Simulation summary

ZrTi3N4 (Cmmm) / LDA / conventional cell volume (16 atoms) 155.9 Å³ / volume per atom 9.746 Å³
perovskite yttrium orthoferrite / revPBE / conventional cell volume 233.4 Å³ / number of formula units Z 4
PtCd₃ (Pmmm, no. 47) / PBEsol / conventional cell volume 72.80 Å³ / number of atoms in the cell 4 / volume per atom 18.20 Å³
Ba₂ReF₈ (C2/m, no. 12) / r2SCAN / conventional cell volume 401.3 Å³ / number of atoms in the cell 22
InBC (P-6m2, no. 187) / PET-OMat-S (machine-learned potential) / conventional cell volume (Z = 1) 37.26 Å³ / volume per atom 12.42 Å³
HgZnTe₂ (R3m, no. 160) / PET-OMat-S (machine-learned potential) / conventional cell volume (hexagonal axes, 12 atoms) 397.7 Å³ / volume per atom 33.14 Å³
C₂H₁₂GaN₂O₁₁P₃ (Cc, no. 9) / r2SCAN+rVV10 / conventional cell volume (124 atoms) 1117 Å³
Ga₃AlAs₄ (Fmm2, no. 42) / GFN1-xTB (tight binding) / conventional cell volume 748.4 Å³ / number of atoms in the cell 32 / volume per atom 23.39 Å³
CoGaGe (Pnma, no. 62) / BEEF-vdW / conventional cell volume 183.4 Å³ / number of atoms in the cell 12 / volume per atom 15.28 Å³
In₅As₄Sb (R3m, no. 160) / LDA / conventional cell volume (hexagonal axes, 30 atoms) 864.8 Å³
BeZn₃Al₄Sb₄Te₄ (Pm, no. 6) / r2SCAN+rVV10 / conventional cell volume 446.9 Å³ / number of formula units Z 1
SrTa₂₆C₂₇ (P-3m1, no. 164) / r2SCAN / conventional cell volume (Z = 1) 609.7 Å³
BaSrOI₂ (Ima2, no. 46) / r2SCAN / conventional cell volume 688.6 Å³ / number of formula units Z 4 / volume per atom 34.43 Å³
Rb₂TlAs (Amm2, no. 38) / HSE06 / conventional cell volume (8 atoms) 325.0 Å³
CaNi₄Ga₆ (P-6m2, no. 187) / PET-OMat-S (machine-learned potential) / conventional cell volume 166.7 Å³ / number of formula units Z 1
Cu₈O₂SeS (F-43m, no. 216) / PET-OMat-S (machine-learned potential) / conventional cell volume 811.0 Å³ / number of atoms in the cell 48 / volume per atom 16.90 Å³
Nb2Sn3SSe9 (P3m1) / rev-vdW-DF2 / conventional cell volume 360.3 Å³ / number of formula units Z 1 / volume per atom 24.02 Å³
NbCoPtAl (Pmmm, no. 47) / MACE-MPA-0 (machine-learned potential) / conventional cell volume 57.63 Å³ / number of formula units Z 1
NaSnP (P6₃mc, no. 186) / LDA / conventional cell volume 145.0 Å³ / number of atoms in the cell 6 / volume per atom 24.17 Å³
Y₄AlGe₄ (C2/m, no. 12) / r2SCAN / conventional cell volume (18 atoms) 394.9 Å³
WTaSi2C4 (P3m1) / HISS / conventional cell volume (8 atoms) 92.92 Å³ / volume per atom 11.62 Å³
BaYTeSeH (Pmmm, no. 47) / PBEsol / conventional cell volume 140.0 Å³ / number of atoms in the cell 5
CdMgAl₄O₈ (F-43m, no. 216) / LDA / conventional cell volume 549.9 Å³ / number of formula units Z 4
PdCo₂Ni (P2₁/m, no. 11) / PET-OMat-S (machine-learned potential) / conventional cell volume (8 atoms) 96.50 Å³ / volume per atom 12.06 Å³